At the DFT (r2SCAN) level, ScAuGe (F-43m) shows a mean Bader basin volume V$_{Bader}$ of Sc of 11.3 Å^3, a mean Bader basin volume V$_{Bader}$ of Au of 26.7 Å^3 and a mean Bader basin volume V$_{Bader}$ of Ge of 22.5 Å^3.

According to DFT (r2SCAN), Ag$_3$Zn$_2$ (C2/c) has a CIE L* of 91, an a* value of 0.00, a CIELAB b* (+ yellow, − blue) of 9 and a C* (CIELAB color) of 9.

According to r²SCAN+rVV10, trigonal CsHgAl2I8 (P-3, #147) has a magnetic moment of 0.0 μ_B/atom.

At the DFT (r2SCAN) level, V$_2$O$_5$ (P-1) (at p = 6 GPa) shows a highest phonon frequency at q = 0 for the cell used in the calculation of 1006 cm⁻¹.

According to DFT (r2SCAN), rhombohedral alite (Ca$_3$SiO$_5$) has an rms vibrational amplitude of calcium in the c direction at 298 K of 0.084 Å, an rms displacement of Ca perpendicular to c at 298 K of 0.079 Å, an rms vibrational amplitude of silicon in the c direction at 298 K of 0.071 Å, an rms displacement of Si perpendicular to c at 298 K of 0.064 Å, an rms vibrational amplitude of oxygen in the c direction at 298 K of 0.098 Å and an rms displacement of O perpendicular to c at 298 K of 0.091 Å.

According to DFT (r2SCAN), ZrCo$_5$Si$_3$ (P6$_3$/m) has a number of electrons in occupied 4d states per Zr atom of 3.1, a normalized first moment of the occupied Zr 4d projected density of states about E$_F$ of -2.76 eV, a number of electrons in occupied 3d states per Co atom of 8.0, a normalized first moment of the occupied Co 3d projected density of states about E$_F$ of -2.06 eV, a number of electrons in occupied 3p states per Si atom of 3.0 and a normalized first moment of the occupied Si 3p projected density of states about E$_F$ of -4.21 eV.

According to r²SCAN with hybrid band edges, amorphous Hf0.6Si0.4O1.45N0.36 on GaN (remark: a learned potential made the glass; this method failed a lab check: barrier for electrons) has a conduction band offset (barrier for electrons) of 2.263 eV.

At the PBEsol+DMFT level, PbPdF4 (I4/mcm) (remark: doubtful: the run may have ended in a false, metastable or unconverged electronic or spin state) shows a max. long-lived d moment (PM state) of 1.835 Bohr magnetons and a largest instantaneous d-electron local moment of 1.877 Bohr magnetons.

At the DFT (r2SCAN) level, tetragonal La4NdRu4As2P2O6 (I4/mmm) shows an energy above the convex hull of competing phases of 46 meV per atom and a density of states at the Fermi energy of 0.26 per eV per atom.

At the r²SCAN+U level, Sr$_3$CoTa$_2$O$_9$ (P-3m1) shows an energy above the convex hull of 0.0 meV per atom, a D$_{calc}$ of 7.08 g/cm^3 and a ΔE$_f$ with SOC of -3.138 eV atom⁻¹.

According to DFT (r2SCAN), Y$_3$Mg$_2$Au$_4$ (Amm2) has a hyperbolic window width of 0.00 eV and a mean imaginary part of the interband dielectric function from 800 to 2500 nm of 36.

At the DFT (r2SCAN) level, Ba$_3$Sr$_3$Au$_4$ (Amm2) shows a number of electrons in occupied 5p states per Ba atom of 6.0, a normalized first moment of the occupied Ba 5p projected density of states about E$_F$ of -14.32 eV, a number of electrons in occupied 5d states per Au atom of 9.9 and a normalized first moment of the occupied Au 5d projected density of states about E$_F$ of -4.64 eV.